Simulation summary

Crystal; Space group; Functional; Result
Fe2Cu8O7; C2; r2SCAN+U; volume of the unit cell (Z = 2) 463.8 Å³
SnZrCa2N4; P2/m; r²SCAN; "conventional cell volume 105.8 Å³; number of formula units Z 1"
ZrIn4Te4; P-1; GGA-PBEsol; "volume of the conventional unit cell (9 atoms) 269.5 Å³; volume per atom 29.95 Å³"
In3Mn6LiSb3; P-6m2; GGA-PBEsol; volume of the conventional unit cell (13 atoms) 218.4 Å³
IrNiGe2; Pmn21; GGA-PBEsol; cell volume V (8 atoms) 115.5 Å³
Cs2AuSi; I-42m; r²SCAN; conventional cell volume (32 atoms) 1523 Å³
Zn2LaSrSb2; P-3m1; revTPSS; "unit-cell volume 158.0 Å³; number of atoms in the cell 6; volume per atom 26.34 Å³"
RuWAs2Cl2; P-6m2; PBE+D3(BJ); volume of the conventional unit cell (Z = 1) 107.4 Å³
Ba6N3Se; P21/m; r2SCAN+rVV10; volume of the conventional unit cell (Z = 2) 637.0 Å³
SnZn2GeP4; I-4; r2SCAN+D3(BJ)-ATM; "conventional cell volume 335.8 Å³; number of formula units Z 2; volume per atom 20.99 Å³"
MoTi2In; P4/mmm; r²SCAN; volume of the unit cell (4 atoms) 69.56 Å³
C5H10F6N2O4Se2; P21/c; rVV10; "cell volume V 1327 Å³; number of atoms in the cell 116"
Bi2Ba3KH; Imm2; r²SCAN; "unit cell volume (14 atoms) 527.4 Å³; volume per atom 37.67 Å³"
Al2B; P-3m1; r²SCAN; "volume of the conventional unit cell 975.0 Å³; number of atoms in the cell 78"
BaCuSnSb; Cmcm; r²SCAN; cell volume (Z = 4) 440.7 Å³
Bi2CdMg2; P3m1; GGA-PBEsol; "volume of the unit cell 138.6 Å³; number of formula units Z 1"
La2PTe; Pmmn; HSE03; "cell volume V 245.1 Å³; number of formula units Z 2"
ordered Ta0.5Nb2.5Te4; Pm; GGA-PBEsol; "unit cell volume 350.9 Å³; number of atoms in the cell 14"
silver tetracyanoborate; P-43m; GGA-PBEsol; "unit-cell volume 184.2 Å³; number of atoms in the cell 10; volume per atom 18.42 Å³"
ZnAlGaO4; Imma; MACE-MPA-0 (machine-learned potential); "unit-cell volume (Z = 4) 288.3 Å³; volume per atom 10.29 Å³"
Zn3AuLa2; Pmm2; HSE; "conventional cell volume 141.0 Å³; number of formula units Z 1"
cesium triborate; P212121; GGA-PBEsol; "unit cell volume 490.3 Å³; number of atoms in the cell 36"
aluminum phosphate; C2; r²SCAN; "conventional cell volume 2838 Å³; number of formula units Z 20"
ordered Ba0.5Sr0.5TiO3; Fm-3m; MACE-MPA-0+D3(BJ) (machine-learned potential); volume of the unit cell (40 atoms) 498.4 Å³
CuIr; P-1; PET-OMAD-S (machine-learned potential); "unit-cell volume 135.2 Å³; number of atoms in the cell 10"
Pd12Ag3Sn; P4/mmm; r²SCAN; cell volume V (16 atoms) 250.3 Å³
Os2Y5O12; C2/m; r²SCAN; volume of the conventional unit cell (38 atoms) 497.4 Å³
C11H20N2S3; P1; SevenNet-0+D3(BJ) (machine-learned potential); cell volume V (Z = 1) 328.4 Å³
lutetium tritelluride; P21; r2SCAN+D4; "volume of the unit cell (Z = 14) 1896 Å³; volume per atom 33.86 Å³"
Sn; Pm-3m; GGA-PBE; unit-cell volume (1 atom) 29.23 Å³
Ga2Zn15Ba2; R-3m; r²SCAN; "unit cell volume (hexagonal axes) 1001 Å³; number of formula units Z 3; volume per atom 17.56 Å³"
AgScSe2; P-3m1; GGA-PBEsol; unit cell volume (Z = 1) 83.23 Å³